| formula | space group | system | measured | theory | result |
|---|---|---|---|---|---|
| Ga<sub>2</sub>Li<sub>3</sub> | R-3m, no. 166 | - | - | DFT-PBEsol | absolute entropy at 298.15 K 134.85 J/(mol K) |
| ordered In<sub>0.5</sub>Al<sub>0.5</sub>P<sub>0.5</sub>Sb<sub>0.5</sub> | P3m1, no. 156 | - | - | DFT-PBEsol | absolute entropy at 298.15 K 66.28 J/(mol K) |
| rhombohedral gallium fluoride (GaF3) | - | - | standard entropy 96 J/(mol K) (298 K) | PBEsol, harmonic | PBEsol vibrational entropy S<sub>vib</sub> at 298 K 87.6 J/(mol K); lowest cell-doubling zone-boundary phonon frequency from PBEsol (imaginary frequencies given as negative) 78 cm^-1; ω<sub>max</sub>(Γ) (PBEsol, no NAC) 639 cm^-1; PBEsol mean phonon frequency ⟨ω⟩ 300 cm^-1; ZPE (PBEsol) 55.8 meV atom⁻¹; PBEsol first phonon gap edge ratio (upper/lower, 1 if gapless) 1 |
| ordered YAs<sub>0.25</sub>P<sub>0.75</sub> | Pm-3m, no. 221 | - | - | DFT-PBEsol | mean linear thermal expansivity at 300 K 9.200 ppm/K; mean Gruneisen parameter ⟨γ⟩ (300 K) 1.443; constant-pressure heat capacity (Cp) at 300 K 46.54 J/(mol K); absolute entropy at 298.15 K 57.90 J/(mol K) |
| thallium tantalum selenide (Tl3TaSe4) | I-43m, no. 217 | element: Tl | - | a learned potential, harmonic, at constant volume, on a structure that the potential relaxed and DFT didn't | MLIP harmonic C<sub>V</sub>(298 K) 193.6 J/(mol K) |
| Ba<sub>2</sub>O<sub>2</sub>RaTe | Immm, no. 71 | temperature: 1200 | - | self-consistent phonons (a learned potential corrected by PBEsol, on DFT's structure as the potential relaxed it when warm) | F<sub>vib</sub>(1200 K) from SCPH with a PBEsol-corrected MLIP -630.2 meV atom⁻¹; SCPH phonon entropy at 1200 K using a machine-learned potential corrected to PBEsol 450.6 J/(mol K) |
| TaRu3 | Pm-3m | - | - | PET-OMAD-S (machine-learned potential) | lowest zone-center optical phonon frequency (negative if imaginary) 133.1 cm^-1; mean linear thermal expansivity at 300 K 7.260 ppm/K; mean Gruneisen parameter ⟨γ⟩ (300 K) 2.296; constant-pressure heat capacity (Cp) at 300 K 96.16 J/(mol K); absolute entropy at 298.15 K 133.36 J/(mol K) |
| CsNbCl6 | F-43m | - | - | PBEsol, harmonic | PBEsol first phonon gap edge ratio (upper/lower, 1 if gapless) 1.19; ZPE (PBEsol) 27.6 meV atom⁻¹; PBEsol vibrational entropy S<sub>vib</sub> at 298 K 350.4 J/(mol K); harmonic C<sub>v</sub>(298 K) from PBEsol 187.2 J/(mol K) |
| CaCd | R-3m | - | - | PET-OMAD-S (machine-learned potential) | mean linear thermal expansivity at 300 K 20.06 ppm/K; mean Gruneisen parameter ⟨γ⟩ (300 K) 1.444; constant-pressure heat capacity (Cp) at 300 K 49.80 J/(mol K); absolute entropy at 298.15 K 88.92 J/(mol K) |
| C<sub>2</sub>TiV | P4/mmm, no. 123 | - | - | PET-OMAD-S (machine-learned potential) | lowest zone-center optical phonon frequency (negative if imaginary) 278.8 cm^-1; mean linear thermal expansivity at 300 K 9.261 ppm/K; CTE perpendicular to c at 300 K 10.01 ppm/K; α<sub>c</sub> at 300 K 7.754 ppm/K; mean Gruneisen parameter ⟨γ⟩ (300 K) 2.273; constant-pressure heat capacity (Cp) at 300 K 70.44 J/(mol K) |
| HfN<sub>4</sub>NaZr<sub>2</sub> | Cmmm, no. 65 | - | - | a learned potential, quasi-harmonic to first order, at constant pressure, on a structure that the potential relaxed and DFT didn't | C<sub>p</sub> at 300 K (MLIP) 157.6 J/(mol K) |
| IO<sub>2</sub>Ta | Cmcm, no. 63 | - | - | PBEsol, harmonic | PBEsol first phonon gap edge ratio (upper/lower, 1 if gapless) 1.19; ZPE (PBEsol) 53.4 meV atom⁻¹; PBEsol vibrational entropy S<sub>vib</sub> at 298 K 111.2 J/(mol K) |
| wolframite-type NiMoO4 | P2/c | - | NiMoO4 (C2/m): standard entropy 29.5 cal/(mol K) (298 K) | PBEsol, harmonic | PBEsol first phonon gap edge ratio (upper/lower, 1 if gapless) 1.04; ZPE (PBEsol) 70.6 meV atom⁻¹; PBEsol vibrational entropy S<sub>vib</sub> at 298 K 103.2 J/(mol K) |
| 3C-silicon carbide (SiC) | - | - | linear thermal expansion coefficient 4.5 10⁻⁶/K (β, 293 to 1273 K, whisker), heat capacity 26.8 J/(mol K) (β, 298.15 K), standard entropy 16.61 J/(mol K) (β, cubic, 298 K); SiC (phase not stated): Grüneisen parameter 0.76 (300 K) | PET-OMAD-S (machine-learned potential) | mean linear thermal expansivity at 300 K 2.376 ppm/K; mean Gruneisen parameter ⟨γ⟩ (300 K) 0.690; constant-pressure heat capacity (Cp) at 300 K 27.44 J/(mol K); absolute entropy at 298.15 K 17.420 J/(mol K) |
| GaGeHSr | P3m1, no. 156 | - | - | PET-OMAD-S (machine-learned potential) | lowest zone-center optical phonon frequency (negative if imaginary) 112.5 cm^-1; mean linear thermal expansivity at 300 K 20.95 ppm/K; CTE perpendicular to c at 300 K 6.038 ppm/K; α<sub>c</sub> at 300 K 50.78 ppm/K; mean Gruneisen parameter ⟨γ⟩ (300 K) 1.646; constant-pressure heat capacity (Cp) at 300 K 80.24 J/(mol K) |
| AuTa<sub>3</sub> | Fm-3m, no. 225 | - | - | PET-OMAD-S (machine-learned potential) | mean linear thermal expansivity at 300 K 8.628 ppm/K; mean Gruneisen parameter ⟨γ⟩ (300 K) 2.225; constant-pressure heat capacity (Cp) at 300 K 98.60 J/(mol K); absolute entropy at 298.15 K 167.20 J/(mol K) |